Computed values

Within DFT-r2SCAN, Cr 2p core-level photoemission in Cr23C6 (space group Fm-3m, No. 225) (reference: chromium, in space group 229) is found to have a binding energy from the Fermi level of 573.69 eV, a binding energy shift of -0.57 eV, an initial state part of the shift of -0.52 eV and a screening part of the shift of -0.05 eV.
Within DFT-r2SCAN, the Ti 2p core level of Ti2GeSi3 (space group C2221) (reference: titanium, in space group 194) is found to have a binding energy from the Fermi level of 453.54 eV, a binding energy shift of -0.26 eV, an initial state part of the shift of -0.43 eV and a screening part of the shift of 0.17 eV.
Within DFT-r2SCAN, Co 2p core-level photoemission in Co12ScB6 (space group R-3m, No. 166) (reference: CoTe2, in space group 164) is found to have a binding energy from the Fermi level of 778.28 eV, a binding energy shift of 0.22 eV, an initial state part of the shift of 0.60 eV and a screening part of the shift of -0.37 eV.
Se 3d core-level photoemission in Nb2Se3 (space group P2_1/m, No. 11) (reference: 2H-NbSe2, in space group 194) was studied in DFT-r2SCAN, where its binding energy from the Fermi level equals 53.99 eV, its binding energy shift equals 0.89 eV, its initial state part of the shift equals 0.73 eV and its screening part of the shift equals 0.15 eV.